First-principles data

When antisite Mo on the Al sublattice (Mo_Al) in Al2MoO6 in P4_2/mnm, tetragonal is calculated with r2SCAN with HSE06 band edges (remark: further charges may be stable; Its formation energy is below zero at every Fermi level, so either the crystal takes up this defect in bulk, or a competing phase that would limit it isn't listed), the zero-phonon line for hole capture in charge state +2 is 1.27 eV, the reorganization energy for hole capture by the q = +2 defect is 0.91 eV, the average phonon energy for hole capture in charge state +2 is 75 meV, the HR factor S, lower limit (h⁺ capture, charge state +2) is 12.1 and the classical energy barrier for hole capture by multiphonon emission at charge +2 is 0.04 eV.
We ran r2SCAN with HSE06 band edges on a Ru dopant on a Ti site (Ru_Ti) in ordered PbZr0.5Ti0.5O3 in R3m, rhombohedral and found that its zero-phonon line energy E_ZPL for capture of an electron by the defect with charge +1 is 2.03 eV, its lattice reorganization energy λ (e⁻ capture, initial q = +1) is 0.67 eV, its mean energy of the phonons coupled to electron capture by a center of charge +1 is 72 meV, its lower limit on the Huang–Rhys factor for electron capture by a center of charge +1 is 9.3, its configuration-coordinate crossing-point barrier for electron capture by the +1 charge state is 0.70 eV and its E_em (radiative e⁻ capture, initial charge +1) is 1.37 eV.
We ran r2SCAN with HSE06 band edges on antisite Mg on the vanadium sublattice (Mg_V) in α-magnesium pyrovanadate in P2_1/c, monoclinic (at (0.36, 0.74, 0.03) on a 4e lattice site) (remark: further charges may be stable) and found that its zero-phonon line for hole capture in charge state 0 is 2.76 eV and its classical energy barrier for hole capture by multiphonon emission at charge 0 is 0.05 eV.
We ran r2SCAN with HSE06 band edges on antisite Al on the P sublattice (Al_P) in Ca3Al2P4 in C2/c, monoclinic (8f lattice site located at 0.11, 0.33, 0.48) (remark: further charges may be stable) and found that its zero-phonon line for hole capture in charge state -1 is 0.98 eV, its reorganization energy for hole capture by the q = -1 defect is 0.35 eV, its average phonon energy for hole capture in charge state -1 is 32 meV, its HR factor S, lower limit (h⁺ capture, charge state -1) is 11.0, its classical energy barrier for hole capture by multiphonon emission at charge -1 is 0.28 eV and its PL peak position for radiative hole capture by the -1 charge state is 0.63 eV.
When a native F interstitial (F_i) in strontium aluminum fluoride in P2_1/c, monoclinic is calculated with r2SCAN with HSE06 band edges, the zero-phonon line energy E_ZPL for capture of an electron by the defect with charge 0 is 6.80 eV, the lattice reorganization energy λ (e⁻ capture, initial q = 0) is 2.59 eV, the mean energy of the phonons coupled to electron capture by a center of charge 0 is 45 meV, the lower limit on the Huang–Rhys factor for electron capture by a center of charge 0 is 57.8, the configuration-coordinate crossing-point barrier for electron capture by the 0 charge state is 1.71 eV and the E_em (radiative e⁻ capture, initial charge 0) is 4.21 eV.
When In on Nb's site in B-Nb2O5 in C2/c is calculated with DD-RSH-CAM (remark: further charges may be stable), the zero-phonon line energy E_ZPL for capture of an electron by the defect with charge -1 is 2.71 eV, the lattice reorganization energy λ (e⁻ capture, initial q = -1) is 1.81 eV, the mean energy of the phonons coupled to electron capture by a center of charge -1 is 51 meV, the lower limit on the Huang–Rhys factor for electron capture by a center of charge -1 is 35.5, the configuration-coordinate crossing-point barrier for electron capture by the -1 charge state is 0.11 eV and the E_em (radiative e⁻ capture, initial charge -1) is 0.89 eV.
When an O dopant on a N site (O_N) in magnesium cyanamide in P6_3/mmc, hexagonal is calculated with r2SCAN with HSE06 band edges, the zero-phonon line for hole capture in charge state 0 is 3.03 eV, the reorganization energy for hole capture by the q = 0 defect is 2.40 eV, the average phonon energy for hole capture in charge state 0 is 87 meV, the HR factor S, lower limit (h⁺ capture, charge state 0) is 27.6 and the classical energy barrier for hole capture by multiphonon emission at charge 0 is 0.04 eV.
We ran r2SCAN with HSE06 band edges on Zn on Cu's site in Cu6Zn3As4S12 in R3 (site 9b at 0.04 0.59 0) (remark: further charges may be stable) and found that its zero-phonon line for hole capture in charge state -1 is 0.96 eV, its reorganization energy for hole capture by the q = -1 defect is 0.28 eV, its average phonon energy for hole capture in charge state -1 is 21 meV, its HR factor S, lower limit (h⁺ capture, charge state -1) is 13.4, its classical energy barrier for hole capture by multiphonon emission at charge -1 is 0.40 eV and its PL peak position for radiative hole capture by the -1 charge state is 0.68 eV.
We ran r2SCAN with HSE06 band edges on a Si dopant on a P site (Si_P) in alpha-zinc diphosphide in P4_32_12, tetragonal (Wyckoff site 8b, x = 0.18, y = 0.7, z = 0.44) (remark: further charges may be stable) and found that its zero-phonon line energy E_ZPL for capture of an electron by the defect with charge 0 is 1.34 eV, its lattice reorganization energy λ (e⁻ capture, initial q = 0) is 0.15 eV, its mean energy of the phonons coupled to electron capture by a center of charge 0 is 35 meV, its lower limit on the Huang–Rhys factor for electron capture by a center of charge 0 is 4.4, its configuration-coordinate crossing-point barrier for electron capture by the 0 charge state is 2.32 eV and its E_em (radiative e⁻ capture, initial charge 0) is 1.19 eV.
When antisite Li on the Ho sublattice (Li_Ho) in Li6Ho(BO3)3 in P2_1/c, monoclinic is calculated with r2SCAN with HSE06 band edges (remark: further charges may be stable), the zero-phonon line energy E_ZPL for capture of an electron by the defect with charge -1 is 3.99 eV, the lattice reorganization energy λ (e⁻ capture, initial q = -1) is 1.38 eV, the mean energy of the phonons coupled to electron capture by a center of charge -1 is 93 meV, the lower limit on the Huang–Rhys factor for electron capture by a center of charge -1 is 14.9, the configuration-coordinate crossing-point barrier for electron capture by the -1 charge state is 1.22 eV and the E_em (radiative e⁻ capture, initial charge -1) is 2.60 eV.
When a Ga dopant on a Ti site (Ga_Ti) in rubidium titanyl phosphate in Pna2_1, orthorhombic (position 4a, x/a = 0.25, y/b = 0.76, z/c = 0.82) is calculated with r2SCAN with HSE06 band edges, the zero-phonon line energy E_ZPL for capture of an electron by the defect with charge 0 is 3.49 eV, the lattice reorganization energy λ (e⁻ capture, initial q = 0) is 1.65 eV, the mean energy of the phonons coupled to electron capture by a center of charge 0 is 68 meV, the lower limit on the Huang–Rhys factor for electron capture by a center of charge 0 is 24.2, the configuration-coordinate crossing-point barrier for electron capture by the 0 charge state is 0.51 eV and the E_em (radiative e⁻ capture, initial charge 0) is 1.84 eV.
We ran r2SCAN+rVV10 with HSE06 band edges on a Sb dopant on a Ge site (Sb_Ge) in gamma-Sr2GeSe4 and found that its zero-phonon line for hole capture in charge state 0 is 1.70 eV, its reorganization energy for hole capture by the q = 0 defect is 0.52 eV, its average phonon energy for hole capture in charge state 0 is 17 meV, its HR factor S, lower limit (h⁺ capture, charge state 0) is 30.5, its classical energy barrier for hole capture by multiphonon emission at charge 0 is 0.67 eV and its PL peak position for radiative hole capture by the 0 charge state is 1.18 eV.
When a F dopant on an O site (F_O) in epsilon-molybdenum trioxide (at (0.6, 0.25, 0.18) on a 2e lattice site) is calculated with r2SCAN+rVV10 with HSE06 band edges (remark: further charges may be stable), the zero-phonon line for hole capture in charge state 0 is 2.13 eV, the reorganization energy for hole capture by the q = 0 defect is 0.54 eV, the average phonon energy for hole capture in charge state 0 is 88 meV, the HR factor S, lower limit (h⁺ capture, charge state 0) is 6.2, the classical energy barrier for hole capture by multiphonon emission at charge 0 is 1.16 eV and the PL peak position for radiative hole capture by the 0 charge state is 1.59 eV.
We ran r2SCAN with HSE06 band edges on interstitial Li in Nb2P4O15 in P21 and found that its zero-phonon line for hole capture in charge state 0 is 4.39 eV, its reorganization energy for hole capture by the q = 0 defect is 0.50 eV, its average phonon energy for hole capture in charge state 0 is 108 meV, its HR factor S, lower limit (h⁺ capture, charge state 0) is 4.6, its classical energy barrier for hole capture by multiphonon emission at charge 0 is 7.51 eV and its PL peak position for radiative hole capture by the 0 charge state is 3.88 eV.
We ran r2SCAN with HSE06 band edges on antisite Ag on the In sublattice (Ag_In) in delafossite silver indium oxide and found that its zero-phonon line energy E_ZPL for capture of an electron by the defect with charge +1 is 1.13 eV, its lattice reorganization energy λ (e⁻ capture, initial q = +1) is 0.33 eV, its mean energy of the phonons coupled to electron capture by a center of charge +1 is 51 meV, its lower limit on the Huang–Rhys factor for electron capture by a center of charge +1 is 6.4, its configuration-coordinate crossing-point barrier for electron capture by the +1 charge state is 0.49 eV and its E_em (radiative e⁻ capture, initial charge +1) is 0.80 eV.
We ran r2SCAN with HSE06 band edges on a Tb vacancy (V_Tb) in Tb3ONSe2 in C2/m, monoclinic (4i site at (0.19, 0, 0.68)) and found that its zero-phonon line energy E_ZPL for capture of an electron by the defect with charge -2 is 1.49 eV, its lattice reorganization energy λ (e⁻ capture, initial q = -2) is 0.64 eV, its mean energy of the phonons coupled to electron capture by a center of charge -2 is 39 meV, its lower limit on the Huang–Rhys factor for electron capture by a center of charge -2 is 16.5, its configuration-coordinate crossing-point barrier for electron capture by the -2 charge state is 0.28 eV and its E_em (radiative e⁻ capture, initial charge -2) is 0.85 eV.
We ran r2SCAN with HSE06 band edges on a Ba vacancy (V_Ba) in BaSi7N10 in Pc, monoclinic (remark: further charges may be stable) and found that its zero-phonon line energy E_ZPL for capture of an electron by the defect with charge -1 is 3.68 eV, its lattice reorganization energy λ (e⁻ capture, initial q = -1) is 0.86 eV, its mean energy of the phonons coupled to electron capture by a center of charge -1 is 90 meV, its configuration-coordinate crossing-point barrier for electron capture by the -1 charge state is 2.29 eV, its E_em (radiative e⁻ capture, initial charge -1) is 2.81 eV and its PL band width W(300 K) for electron capture by the -1 state is 0.68 eV.
When a native As interstitial (As_i) in alpha-arsenic triselenide is calculated with hybrid DFT (HSE06) (remark: further charges may be stable), the zero-phonon line energy E_ZPL for capture of an electron by the defect with charge +2 is 1.60 eV, the lattice reorganization energy λ (e⁻ capture, initial q = +2) is 0.56 eV, the E_em (radiative e⁻ capture, initial charge +2) is 1.04 eV and the PL band width W(300 K) for electron capture by the +2 state is 0.40 eV.
We ran r2SCAN with HSE06 band edges on a N dopant on an O site (N_O) in Li2Pt(IO3)6 in P3, trigonal (3d site at (0.53, 0.39, 0.32)) and found that its zero-phonon line for hole capture in charge state -1 is 2.23 eV, its reorganization energy for hole capture by the q = -1 defect is 0.77 eV, its average phonon energy for hole capture in charge state -1 is 58 meV, its HR factor S, lower limit (h⁺ capture, charge state -1) is 13.3, its classical energy barrier for hole capture by multiphonon emission at charge -1 is 0.68 eV and its PL peak position for radiative hole capture by the -1 charge state is 1.45 eV.
We ran r2SCAN with HSE06 band edges on a native O interstitial (O_i) in wolframite-type magnesium molybdate and found that its zero-phonon line energy E_ZPL for capture of an electron by the defect with charge +1 is 2.39 eV, its lattice reorganization energy λ (e⁻ capture, initial q = +1) is 1.28 eV, its mean energy of the phonons coupled to electron capture by a center of charge +1 is 70 meV, its lower limit on the Huang–Rhys factor for electron capture by a center of charge +1 is 18.3, its configuration-coordinate crossing-point barrier for electron capture by the +1 charge state is 0.24 eV and its E_em (radiative e⁻ capture, initial charge +1) is 1.11 eV.
We ran DD-RSH-CAM on a Nb dopant on a Ti site (Nb_Ti) in β-barium orthotitanate and found that its zero-phonon line for hole capture in charge state 0 is 5.64 eV, its reorganization energy for hole capture by the q = 0 defect is 1.73 eV, its average phonon energy for hole capture in charge state 0 is 60 meV, its HR factor S, lower limit (h⁺ capture, charge state 0) is 28.9, its classical energy barrier for hole capture by multiphonon emission at charge 0 is 2.21 eV and its PL peak position for radiative hole capture by the 0 charge state is 3.91 eV.
When a Se vacancy (V_Se) in Y2Hf2O5Se2 in I4/mmm, tetragonal is calculated with r2SCAN with HSE06 band edges (remark: further charges may be stable), the zero-phonon line energy E_ZPL for capture of an electron by the defect with charge +2 is 1.62 eV, the lattice reorganization energy λ (e⁻ capture, initial q = +2) is 0.60 eV, the mean energy of the phonons coupled to electron capture by a center of charge +2 is 42 meV, the lower limit on the Huang–Rhys factor for electron capture by a center of charge +2 is 14.1, the configuration-coordinate crossing-point barrier for electron capture by the +2 charge state is 0.44 eV and the E_em (radiative e⁻ capture, initial charge +2) is 1.03 eV.
We ran r2SCAN with HSE06 band edges on a Mg dopant on a Dy site (Mg_Dy) in dysprosium oxide in Ia-3, cubic (position 8a, x/a = 0, y/b = 0, z/c = 0) (remark: further charges may be stable) and found that its zero-phonon line energy E_ZPL for capture of an electron by the defect with charge 0 is 4.33 eV, its lattice reorganization energy λ (e⁻ capture, initial q = 0) is 1.20 eV, its mean energy of the phonons coupled to electron capture by a center of charge 0 is 51 meV, its lower limit on the Huang–Rhys factor for electron capture by a center of charge 0 is 23.7, its configuration-coordinate crossing-point barrier for electron capture by the 0 charge state is 2.03 eV and its E_em (radiative e⁻ capture, initial charge 0) is 3.13 eV.
We ran r2SCAN with HSE06 band edges on Mn on Be's site in SrBe2N2 in I4/mcm (remark: further charges may be stable) and found that its zero-phonon line for hole capture in charge state 0 is 1.98 eV, its reorganization energy for hole capture by the q = 0 defect is 0.69 eV, its average phonon energy for hole capture in charge state 0 is 82 meV and its PL peak position for radiative hole capture by the 0 charge state is 1.29 eV.